Calculations on PbTi₂SnO₆ (P4/mmm) with PET-OMat-S (machine-learned potential) yield a cell volume V of 124.2 Å³ and a number of formula units Z of 1. Calculations on Na₁₃Nb₄O₁₇ (P-1) with r2SCAN yield a unit cell volume of 407.3 Å³, a number of formula units Z of 1 and a volume per atom of 11.98 Å³. Calculations on Ga₅Te₆ (C2/m) with r²SCAN-L yield a volume of the unit cell of 583.5 Å³, a number of atoms in the cell of 22 and a volume per atom of 26.52 Å³. With r2SCAN, we obtain for ordered In₀.₂Al₀.₈N (I-4) a cell volume V (20 atoms) of 225.5 Å³ and a volume per atom of 11.28 Å³. With PBEsol, we obtain for Au₃Ag (Pmmn) a conventional cell volume of 135.2 Å³ and a number of formula units Z of 2. Calculations on K₂Fe₂Co (Cmce) with PBE yield a conventional cell volume of 489.6 Å³ and a number of atoms in the cell of 20. Calculations on Y₃Pt₂Ag (Cmmm) with r2SCAN yield a unit-cell volume of 262.4 Å³ and a number of formula units Z of 2. With HSE06+D3, we obtain for TlIn₁₁Si₁₂Se₃₆ (P321) a cell volume V of 1419 Å³ and a number of formula units Z of 1. Calculations on CaW₂O₇ (Cmc2₁) with r2SCAN yield a cell volume (Z = 4) of 528.4 Å³. With r²SCAN+rVV10, we obtain for Au₃PTe₄ (Pmn2₁) a cell volume (Z = 2) of 460.5 Å³. Calculations on Hf₄VC₂N₃ (I4mm) with PBEsol yield a unit-cell volume of 223.3 Å³ and a number of atoms in the cell of 20. With r²SCAN+rVV10, we obtain for Zr2Ga3 (Fdd2) a conventional cell volume of 711.2 Å³ and a number of formula units Z of 8. With r²SCAN+rVV10, we obtain for Ti₃Te₄ (P6₃/m) a conventional cell volume of 371.0 Å³ and a number of formula units Z of 2. With HISS, we obtain for Ag₂CO₃ (P2₁/m) a unit-cell volume (Z = 2) of 160.5 Å³. Calculations on CoNiAl (P3m1) with PBE yield a cell volume V (3 atoms) of 35.74 Å³. Calculations on Co₃AgAu₂Sb₆ (R-3) with PET-OMat-S (machine-learned potential) yield a volume of the unit cell (hexagonal axes, 36 atoms) of 731.6 Å³. Calculations on ZnAl2Zr7N11 (Pm) with r2SCAN yield a cell volume of 517.0 Å³ and a number of formula units Z of 2. Calculations on SnO₂ (Imma) with PBEsol yield a cell volume V of 519.5 Å³, a number of atoms in the cell of 24 and a volume per atom of 21.65 Å³. With r2SCAN, we obtain for Rb₂Ba₁₀Si₄O₁₉ (P4/m) a unit-cell volume of 606.2 Å³, a number of atoms in the cell of 35 and a volume per atom of 17.32 Å³. With PBE, we obtain for Sc3TaO7 (C2221) a unit-cell volume (44 atoms) of 527.2 Å³. Calculations on Ga3P2As (C2/m) with PBEsol yield a volume of the conventional unit cell (24 atoms) of 505.9 Å³ and a volume per atom of 21.08 Å³. With r2SCAN, we obtain for CuPS (P2₁3) a unit cell volume of 190.0 Å³, a number of atoms in the cell of 12 and a volume per atom of 15.83 Å³. Calculations on Na₂CeCuCl₈ (P-1) with r²SCAN+U+rVV10 yield a volume of the unit cell (Z = 1) of 302.0 Å³. With HSE06, we obtain for CsFe(CO₃)₂ (R-3) a volume of the unit cell (hexagonal axes, Z = 3) of 424.5 Å³.